With r2SCAN+U+rVV10, we obtain for FeH2C8O8F12 [P-1] a formation energy of -1.51 eV/atom.
With G0W0+BSE, we obtain for Na2MgHgF6 [R3] (-1% uniaxial strain along [1-100]) a binding energy of the lowest direct exciton of 1.798 eV, an energy of the lowest bright exciton of 4.976 eV and a refractive index at 589 nm with excitons of 1.523.